[HSE03] HfTaSn2S8 [C2/m]: density of states within about 0.4 eV of the Fermi level = 0.186 states/eV per atom
[r2SCAN+U] MoO(SO4) [P-1]: vibrational free energy (50 K) = 92 meV/atom, vibrational free energy (100 K) = 90 meV/atom, vibrational free energy (200 K) = 82 meV/atom, vibrational free energy (298 K) = 68 meV/atom, vibrational free energy (600 K) = -6 meV/atom, vibrational free energy (1000 K) = -156 meV/atom
[HSE06] Na3InCl6 [R3], at 3 GPa: theoretical band gap = 5.4 eV
[r2SCAN+U] Ca2AlVO5 [Cm]: elastic constant (C44) = 69.3 GPa, elastic constant (C55) = 86.9 GPa, elastic constant (C66) = 70.2 GPa, elastic constant (C15) = 4.3 GPa, elastic constant (C25) = 17.1 GPa, elastic constant (C35) = 2.8 GPa
[r2SCAN+rVV10] AgSb [Cmcm]: nearest neighbours (Ag–Ag) = 2.93 Å, nearest neighbours (Ag–Sb) = 3.01 Å
[r2SCAN] ZrRh4Zn2In [P4/mmm]: elastic constant (C11) = 291 GPa, elastic constant (C12) = 115 GPa, elastic constant (C13) = 152 GPa, elastic constant (C33) = 255 GPa, elastic constant (C44) = 90.8 GPa, elastic constant (C66) = 67.9 GPa
[r2SCAN] Sr2CuGaO3S [P4/nmm], (101) surface, ending in O over Ga: surface energy = 0.9 J/m²
[r2SCAN+rVV10] C8H14Br2N2O2 [P21/c]: hole mass (at 6° from c) = 5.2 m_e, hole mass (along b) = 10 m_e, hole mass (at 6° from the normal to the bc plane) = 37 m_e
[r2SCAN+DMFT at 600 K with a fixed double counting] PdGe2 [Pnnm]: magnetic ions' share of the states at the poorer edge of the gap by DMFT, taken as 0 if there is no gap or a wide band sets it = 0.00 %
[r2SCAN] RuB [P-6m2]: states at the Fermi level = 0.25 per eV per atom
[r2SCAN+rVV10] Rb3NiO2 [P42/mnm]: volume = 23 Å³ per atom
[r2SCAN] Ca4MgAg5 [P4/mmm]: mean interband ε2 from 800 to 2500 nm = 13
[r2SCAN] Y4C3 [I-43d]: mean linear thermal expansion (100 K) = 6.5 ppm/K, mean linear thermal expansion (200 K) = 8.8 ppm/K, mean linear thermal expansion (300 K) = 9.6 ppm/K, mean linear thermal expansion (400 K) = 10.0 ppm/K, mean linear thermal expansion (500 K) = 10.2 ppm/K, mean linear thermal expansion (700 K) = 10.4 ppm/K
[r2SCAN+rVV10 with HSE06 band edges] BiIn3S4 [Cc], sulfur vacancy defect, site 4a at 0.37 0.22 0.07, in the growth that favours it most (remark: further charges may be stable): formation energy with Fermi level at valence band top (charge +2) = -1.29 eV, formation energy with Fermi level at valence band top (charge 0) = 0.50 eV
[r2SCAN] Zr3N [R-3c], (10-10) surface: work function = 3.0 eV
[r2SCAN] GdLu7O12 [I212121]: rms displacement along one axis at 0 K (Gd) = 0.029 Å, rms displacement along one axis at 0 K (Lu) = 0.029 Å, rms displacement along one axis at 0 K (O) = 0.053 Å